C6H24Ba2N2NiO24 (space group No. 2)
functional: r²SCAN+U+rVV10
effective mass of holes within the layers: 10 m₀
hole DOS mass mdh: 6.2 m₀
effective density of states in the valence band at 300 K: 3.9e+20 cm^-3
splitting between the top valence band and the next same-spin band: 0.30 eV
energy distance to the opposite-spin VBM: 0.56 eV